Calculations on AlGa3P2N2 (Pm, monoclinic) with HSE06 yield a P–neighbour distance averaged over the 4 closest atoms of 2.326 angstrom and a N–neighbour distance averaged over the 4 closest atoms of 1.991 angstrom.